DFT results

| formula | space group | system | theory | remark | result |
|---|---|---|---|---|---|
| Sc5Zr3 | Amm2 | - | r2SCAN | - | ρ 4.29 g/cm3; E_compound − E_competing phases 26 meV/atom; cohesive energy (E_coh) 4.63 eV/atom; Fermi-level density of states 1.32 per eV per atom |
| CEu₂F₂N₂ | P3̄m1 | - | r2SCAN | - | net magnetization 1.41 T |
| B₃Ba₆BiS₁₂ | P2₁/c | - | HSEsol | - | theoretical smallest direct gap 3.38 eV |
| Al₄O₉Rh₂ | P3̄c1 | - | HSE06 | - | theoretical smallest direct gap 3.96 eV; theoretical E_g (with SOC) 3.90 eV; ρ 5.54 g/cm3; E_compound − E_competing phases 60 meV/atom |
| B₃Ba₃BrO₉Pb₂ | C222₁ | - | r2SCAN | - | mean atoms-in-molecules (AIM) basin volume for Ba 24.4 Å3; mean atoms-in-molecules (AIM) basin volume for Pb 22.7 Å3; mean atoms-in-molecules (AIM) basin volume for B 1.7 Å3; mean atoms-in-molecules (AIM) basin volume for O 16.0 Å3; mean atoms-in-molecules (AIM) basin volume for Br 37.2 Å3 |
| HgI₃ | C2 | - | r2SCAN+rVV10 | - | electron band mass 0.54 mₑ |
| Ag₂F₁₂Sr₅ | C2/m | - | r2SCAN | has imaginary modes | frequency of the most unstable phonon mode -64 cm-1; highest phonon frequency ω_max 415 cm-1; maximum longitudinal phonon frequency at the Gamma point 415 cm-1 |
| Al₄Cu | R3̄m | - | HSE06 | doubtful: it includes the strain energy of another functional's geometry | E_f -0.05 eV/atom |
| C13H11NS2 | P-1 | - | r2SCAN+rVV10 | - | effective electron mass at 9° to the [101] direction 3.0 mₑ; effective electron mass at 24° to the [101̄] direction 6.1 mₑ; electron effective mass m* along a direction tilted 8° from the reciprocal axis b* 17 mₑ |
| Al₃Cl₄O₄V | Fmm2 | lattice parameters set to Sc₃VO₄Cl₄ values | rVV10 | - | net magnetization 0.17 μB per atom |
| AgAu₅Cu₆ | Cmmm | - | r2SCAN | - | N_3d(E_F) of Cu in states/(eV·Cu atom) 0.097; N_4d(E_F) of Ag in states/(eV·Ag atom) 0.054; N_5d(E_F) of Au in states/(eV·Au atom) 0.091 |
| As₃Ba₂Li₅ | Cmc2₁ | - | r2SCAN | - | energy above the convex hull 62 meV/atom; cohesive energy (E_coh) 3.04 eV/atom; ρ 3.73 g/cm3 |
| In2Ti4V2N5 | P-3m1 | - | r2SCAN | - | largest atomic magnetic moment 0.76 μB; net magnetization 0.00 T; modulus of the electron spin polarization P(E_F) 0.00 %; energetic preference for ferromagnetism over the lowest-lying alternative ordering -26 meV per magnetic atom |
| Ag₂AsPSn | P2/c | 2/2 superlattice | OFR2 | doubtful: it includes the strain energy of another functional's geometry | E_f 0.10 eV/atom |
| GeIn₂Li₂Se₆ | Cc | - | r2SCAN+rVV10 | - | Pugh's ratio B/G 1.71; P-wave velocity V_P 3.23 km s⁻¹; transverse sound velocity 1.85 km s⁻¹; mean sound speed 2.06 km s⁻¹; characteristic Debye temperature Θ 207 K; minimum phonon thermal conductivity 0.44 W/mK |
| Pd2Al | Pnma | (100) surface, ending in Pd over Pd | r2SCAN | - | outward relaxation of surface Pd atoms relative to the slab center -0.17 angstrom |
| O₅PuTe | Pbcm | - | r2SCAN+rVV10 | - | spin splitting between the valence band edges 0.18 eV; energy of the other spin channel's band edge above the conduction band minimum 0.35 eV |
| ZrAgGaAl | Pmmm | - | r2SCAN | - | occupation n_4d per Zr atom 3.4; Zr 4d-band center vs. E_F (occupied states) -2.05 eV; occupation n_4d per Ag atom 9.7; Ag 4d-band center vs. E_F (occupied states) -5.33 eV; occupation n_4s per Ga atom 1.1; Ga 4s-band center vs. E_F (occupied states) -6.58 eV |
| CaRhIn4 | Pmma | holes | r2SCAN + SOC | The undoped crystal's own electrons and holes change the coefficient by 10 μV/K or more up to 10²¹ per cm³ at 300 K, up to 10²¹ at 600 K and up to 10²¹ at 900 K, and the second set's often at heavier doping and lower temperature too. Those values, of which some even have their sign reversed, hang on the overlap, and on giving electrons and holes the same relaxation time. HSE06 gives these bands no gap | absolute Seebeck coefficient S(T = 900 K) at doping level N = 1e+18 cm⁻³ 3 μV/K; absolute Seebeck coefficient S(T = 900 K) at doping level N = 1e+19 cm⁻³ 3 μV/K; absolute Seebeck coefficient S(T = 900 K) at doping level N = 1e+20 cm⁻³ 2 μV/K; absolute Seebeck coefficient S(T = 900 K) at doping level N = 1e+21 cm⁻³ 0 μV/K |
| TiGe7O16 | P-4 | - | HSE06 | - | theoretical E_g (with SOC) 5.73 eV; ρ 3.25 g/cm3; E_compound − E_competing phases 22 meV/atom |
| C₂Fe₂Sc | Fddd | - | r2SCAN + SOC | - | anisotropy constant K 0.11 MJ/m³; magnetic anisotropy energy (MAE) 0.017 meV per magnetic atom; spin-only magnetisation 0.12 T |
| CoF₆Mo | R3̄ | - | PBEsol | not the ground state | lowest Γ-point phonon frequency excluding acoustic modes (imaginary reported as negative) 87.46 cm-1 |
| La₄Te₅Y | I4/m | - | r2SCAN+rVV10 | - | width of the energy range where the principal components of Re ε differ in sign 0.00 eV; ⟨ε_2^inter⟩ (800–2500 nm) 4.2 |
| ZrZnGa | P-6m2 | - | r2SCAN | - | ⟨ε_2^inter⟩ (800–2500 nm) 22 |
| In₆PSb₅ | C222 | - | r2SCAN | doubtful: the gap is so narrow that the bands may be crossed or inverted | theoretical energy band gap 0.08 eV |
| Br₃Cs₄H | Cmmm | neutral Br vacancy (V(Br)) (site 1 of 2), supercell size: 32 atoms | PBEsol | - | total spin magnetic moment of the cell 1 μB; max. atomic spin moment m_s 0.017 μB |
| Al₃Mg₄ | P6/mmm | - | r2SCAN | - | C11 105 GPa; C12 46.1 GPa; C13 26.2 GPa; C33 92.4 GPa; C44 15.6 GPa |
| hafnium pentatelluride (HfTe₅) | P2₁/m | - | vdW-DF3-opt2 | - | net magnetization 0.00 μB per atom |
| O₆Pt₂Ti | Pnn2 | - | HSE06 | - | theoretical energy band gap 1.86 eV |
| CuLi₇Si₂ | Pnma | - | r2SCAN | - | mean atoms-in-molecules (AIM) basin volume for Li 3.9 Å3; mean atoms-in-molecules (AIM) basin volume for Cu 28.4 Å3; mean atoms-in-molecules (AIM) basin volume for Si 47.1 Å3 |
| NiO₈V₃ | P1 | - | r2SCAN+U shifted to the HSE06 gap | - | refractive index at 589 nm in a direction 25° from the a axis 2.47; refractive index at 589 nm at 23° to the c axis 2.62; real part of the refractive index at 589 nm with the electric field 22° off the b axis 2.97 |
| AgCoF₃ | R3̄c | - | r2SCAN+U | - | √⟨u²⟩ per Cartesian component for Ag at 0 K 0.049 angstrom; √⟨u²⟩ per Cartesian component for Co at 0 K 0.042 angstrom; √⟨u²⟩ per Cartesian component for F at 0 K 0.071 angstrom |